With r²SCAN+U, we obtain for CaCr2F10 (space group C2) a volume of the unit cell (Z = 2) of 383.5 Å³ and a volume per atom of 14.75 Å³. With DFT-r2SCAN, we obtain for Be2CoGe (space group Fm-3m) a volume of the unit cell (Z = 4) of 157.8 Å³. Calculations on CsO2Sc (space group Pbca) with DFT-r2SCAN yield a unit cell volume (64 atoms) of 1317 Å³. Calculations on tetragonal terbium phosphate with r²SCAN+rVV10 yield a unit-cell volume of 287.0 Å³, a number of formula units Z of 4 and a volume per atom of 11.96 Å³. Calculations on cesium lithium molybdate (CsLiMoO4) (space group P63) with DFT-r2SCAN yield a unit-cell volume (14 atoms) of 270.2 Å³. Calculations on Zr2MoAl3 (space group R-3m) with DFT-r2SCAN yield a unit cell volume (hexagonal axes, Z = 3) of 321.8 Å³. Calculations on AcNiSb (space group P63/mmc) with r²SCAN+rVV10 yield a unit cell volume (6 atoms) of 152.3 Å³ and a volume per atom of 25.38 Å³. Calculations on wurtzite cadmium selenide (space group P63mc) with SCAN yield a volume of the unit cell (4 atoms) of 114.9 Å³ and a volume per atom of 28.73 Å³. With DFT-PBEsol, we obtain for AgNiO2 (space group C2/m) a unit cell volume (Z = 2) of 84.69 Å³ and a volume per atom of 10.59 Å³. With DFT-PBE, we obtain for HfZrC2 (space group R-3m) a cell volume (hexagonal axes) of 307.5 Å³ and a number of atoms in the cell of 24. With DFT-PBEsol, we obtain for As2CrMo (space group Pmc21) a conventional cell volume (8 atoms) of 117.8 Å³. With Tersoff (force field), we obtain for ordered Si0.5Ge0.5 (space group Pmma) a unit cell volume of 85.10 Å³ and a number of atoms in the cell of 4. Calculations on YbP (space group Fm-3m) with DFT-r2SCAN yield a cell volume V of 176.2 Å³ and a number of atoms in the cell of 8. Calculations on gallium arsenide (GaAs) with PBEsol+D3(BJ) yield a unit cell volume (Z = 4) of 176.3 Å³. Calculations on F3TlZn (space group Pm-3m) with DFT-PBEsol yield a cell volume V of 69.68 Å³ and a number of atoms in the cell of 5. With r²SCAN-L, we obtain for Cu3TaTi2 (space group Pmmm) (remark: doubtful: it relaxed to a cell whose proportions differ from the given one's by over 8%) a volume of the conventional unit cell (6 atoms) of 86.94 Å³. With DFT-PBE, we obtain for LiMgNi2O4 (space group Imma) a cell volume V (32 atoms) of 290.2 Å³. Calculations on B2Ga5N7 (space group R3m) with PET-OMat-S (machine-learned potential) yield a unit-cell volume (hexagonal axes) of 423.6 Å³ and a number of formula units Z of 3. With DFT-PBEsol, we obtain for GeO6Si2 (space group C2) a cell volume (18 atoms) of 235.5 Å³. Calculations on ordered CdTe0.5Se0.5 (space group R3m) with r²SCAN+rVV10 yield a unit-cell volume (hexagonal axes) of 376.9 Å³ and a number of atoms in the cell of 12. Calculations on Mg3CuAg2 (space group P4/mmm) with DFT-r2SCAN yield a cell volume of 102.5 Å³, a number of formula units Z of 1 and a volume per atom of 17.09 Å³. Calculations on wolframite-type scandium niobate with DFT-r2SCAN yield a unit cell volume (Z = 2) of 139.6 Å³ and a volume per atom of 11.64 Å³. With r²SCAN+rVV10, we obtain for Rh4GeSb3 (space group Pm) a unit cell volume (Z = 1) of 140.5 Å³. With DFT (LDA), we obtain for GeHf2O8Zr (space group Pmm2) a volume of the unit cell of 125.3 Å³ and a number of formula units Z of 1.